NdCdCr2O8 (space group I-4m2) by r2SCAN+U -> separation of the two highest valence bands in the VBM spin channel 1.97 eV